At the r²SCAN level, CuLiNaH3 in P21/m, No. 11 shows an average Bader volume per Na atom of 9.9 Å^3, an average Bader volume per Li atom of 3.6 Å^3, an average Bader volume per Cu atom of 16.1 Å^3 and an average Bader volume per H atom of 12.6 Å^3.

At the r²SCAN+U+rVV10 level, VNiBr6 in P-31m, No. 162 shows an E_above_hull of 72 meV per atom and a theoretical density of 4.50 g/cc.

According to r²SCAN, Na2Si2S5 in Cmcm, No. 63 (calculated at 300 K) has a lattice thermal conductivity along the a axis within a single 100 nm grain of 0.42 W m-1 K-1, a lattice thermal conductivity along the b axis within a single 100 nm grain of 0.50 W m-1 K-1 and a lattice thermal conductivity along the c axis within a single 100 nm grain of 0.68 W m-1 K-1.

According to r²SCAN+rVV10, Pt2CoTe6 in P-31m, No. 162 has a product of resistivity and electron mean free path along the least favourable axis of 45.4 ×10⁻¹⁶ Ω m².

At the r²SCAN-L level, AuNiMoTi in P4mm, No. 99 shows a formation energy per atom of -0.1 eV/atom.

According to PBEsol, IrMoGeSi in Cmmm, No. 65 has a lowest q = 0 optical phonon frequency ν_opt (minus sign if imaginary) of 82.29 cm^-1, a λe-ph of 0.687 and an electronic mean free path at room temperature of 4.237 nm.

According to r²SCAN with HSE06 band edges, a V_N center in orthorhombic Ta3N5 (Wyck. 8f, x/a = 0, y/b = 0.05, z/c = 0.12) (remark: further charges may be stable) has an emission FWHM at room temperature for hole capture in charge state +1 of 0.43 eV.

At the r²SCAN level, FeMn in C2/m, No. 12 shows a N(EF) of 0.65 per eV per atom.

According to r²SCAN, BaGe3 in P63/mmc, No. 194 has an abs(CQ) for Ge of 39.1 MHz and a highest ν_NQR(Ge) of 6.33 MHz.

According to r²SCAN, Be2CdZnTe4 in P3m1 has a lowest q = 0 optical phonon frequency ν_opt (minus sign if imaginary) of 29.38 cm^-1, a ⟨ε∞⟩ of 7.203 and a long-wavelength refractive index n∞ averaged over polarisation directions of 2.684.

At the r²SCAN+rVV10 level, the (10-1) face of SOF2 in P21/c, No. 14 shows a γ_surf of 0.2 J/m^2.

According to r²SCAN, LaAu8Bi3 in R3m has a 6s-projected electron count per Bi site in the occupied bands of 1.9, an occupied Bi 6s band center relative to the Fermi level of -10.94 eV, a 6p-projected electron count per Bi site in the occupied bands of 3.3 and an occupied Bi 6p band center relative to the Fermi level of -3.17 eV.